Simulation summary

We ran r2SCAN+rVV10 on NH4B5O6(OH)4·2H2O [Aea2] and found that its nearest neighbours (H–O) is 0.98 Å, its nearest neighbours (N–H) is 1.02 Å and its nearest neighbours (B–O) is 1.36 Å.

When Ra2GdSbO6 [Fm-3m] is calculated with r2SCAN, the nearest neighbours (Sb–O) is 2.01 Å, the nearest neighbours (Gd–O) is 2.28 Å and the nearest neighbours (Ra–O) is 3.04 Å.

We ran r2SCAN on RbLuMo2O8 [P-3m1] and found that its nearest neighbours (Mo–O) is 1.72 Å, its nearest neighbours (Lu–O) is 2.19 Å and its nearest neighbours (Rb–O) is 3.03 Å.

When CaCu2F6 [C2/m] is calculated with r2SCAN, the nearest neighbours (Cu–F) is 1.88 Å and the nearest neighbours (Ca–F) is 2.25 Å.

When the K-Sn-Bi compound K2SnBi [Pbcm] is calculated with r2SCAN+rVV10, the nearest neighbours (Sn–Bi) is 3.04 Å and the nearest neighbours (K–Bi) is 3.56 Å.

We ran r2SCAN on V3As2 (vanadium arsenide) [P4/m] and found that its nearest neighbours (V–As) is 2.44 Å and its nearest neighbours (V–V) is 2.71 Å.

When YMn3Ge2 (yttrium manganese germanide) [P63/mmc] is calculated with r2SCAN, the nearest neighbours (Mn–Ge) is 2.51 Å, the nearest neighbours (Mn–Mn) is 2.66 Å and the nearest neighbours (Y–Ge) is 3.03 Å.

When KEuF4 [Pnma] is calculated with r2SCAN, the nearest neighbours (Eu–F) is 2.25 Å and the nearest neighbours (K–F) is 2.59 Å.

We ran r2SCAN on the Ba-Mg-Cu compound Ba6MgCu2 [Immm] and found that its nearest neighbours (Cu–Cu) is 2.46 Å, its nearest neighbours (Ba–Cu) is 3.33 Å and its nearest neighbours (Ba–Mg) is 3.63 Å.

When LaMgRhSi2 (lanthanum magnesium rhodium silicide) [I-4m2] is calculated with r2SCAN, the nearest neighbours (Si–Si) is 2.43 Å, the nearest neighbours (Mg–Si) is 2.57 Å, the nearest neighbours (Rh–Si) is 2.57 Å and the nearest neighbours (La–Si) is 3.19 Å.

When LiTl3U3Se8 (lithium thallium uranium selenide) [R-3m] is calculated with r2SCAN+rVV10, the nearest neighbours (U–Se) is 2.81 Å, the nearest neighbours (Li–Se) is 2.89 Å and the nearest neighbours (Tl–Se) is 3.25 Å.

We ran r2SCAN+U+rVV10 on NaTl2MoCl6 (sodium thallium molybdenum chloride) [R-3m] and found that its nearest neighbours (Mo–Cl) is 2.45 Å, its nearest neighbours (Na–Cl) is 2.65 Å and its nearest neighbours (Tl–Cl) is 3.27 Å.

We ran r2SCAN on Na3Pu2TaN6 [C2/m] and found that its nearest neighbours (Ta–N) is 2.10 Å, its nearest neighbours (Pu–N) is 2.17 Å and its nearest neighbours (Na–N) is 2.54 Å.

We ran r2SCAN on the Ba-Au-In compound Ba5AuIn4 [P4/mmm] and found that its nearest neighbours (Ba–Au) is 3.54 Å and its nearest neighbours (Ba–In) is 3.64 Å.

We ran r2SCAN on the Zr-Cu-Al compound Zr12CuAl3 [P4/mmm] and found that its nearest neighbours (Zr–Cu) is 3.05 Å, its nearest neighbours (Zr–Zr) is 3.05 Å and its nearest neighbours (Zr–Al) is 3.07 Å.

We ran r2SCAN on LaAg2SnGe [I4mm] and found that its nearest neighbours (Sn–Ge) is 2.63 Å, its nearest neighbours (Ag–Ge) is 2.66 Å and its nearest neighbours (La–Ge) is 3.39 Å.

When the Au-Zn-In compound Au4Zn2In [Cmcm] is calculated with r2SCAN, the nearest neighbours (Au–Zn) is 2.60 Å and the nearest neighbours (Au–In) is 2.66 Å.

When BaSr4S5 (barium strontium sulfide) [Immm] is calculated with r2SCAN+rVV10, the nearest neighbours (Sr–S) is 2.99 Å and the nearest neighbours (Ba–S) is 3.05 Å.

We ran r2SCAN on the Y-Ag-Au compound YAgAu [Cmcm] and found that its nearest neighbours (Ag–Ag) is 2.94 Å and its nearest neighbours (Y–Au) is 2.96 Å.

When C36H30O6 [P-1] is calculated with r2SCAN+rVV10, the nearest neighbours (C–H) is 1.08 Å, the nearest neighbours (C–C) is 1.36 Å and the nearest neighbours (C–O) is 1.36 Å.

We ran r2SCAN on V4CrFe [P4/mmm] and found that its nearest neighbours (V–Cr) is 2.52 Å and its nearest neighbours (V–Fe) is 2.52 Å.

When 12L-perovskite Ba4GdIr3O12 is calculated with r2SCAN, the nearest neighbours (Ir–O) is 1.93 Å, the nearest neighbours (Gd–O) is 2.23 Å and the nearest neighbours (Ba–O) is 2.78 Å.

We ran r2SCAN on the V-Fe-Ru compound V3FeRu4 [R-3m] and found that its nearest neighbours (V–Ru) is 2.53 Å and its nearest neighbours (Fe–Ru) is 2.61 Å.

We ran r2SCAN on CaRh4O8 (calcium rhodium oxide) [R-3m] and found that its nearest neighbours (Rh–O) is 1.98 Å and its nearest neighbours (Ca–O) is 2.40 Å.